Computed values

[r2SCANh] RhSc7Bi8Sr16O48 in P-1, #2: magnetic moment = 0.00 μB/formula unit
[r2SCAN+rVV10] hexagonal zinc indium sulfide in P6_3mc, #186: magnetic moment = 0.00 μB per formula unit
[r2SCAN+D4] TiHfTe in P4/nmm, #129 (remark: the magnetic order is undecided): net moment = 0.00 μB/formula unit
[r2SCAN+rVV10] GaTeCl in Pnnm: net moment per formula unit = 0.00 μB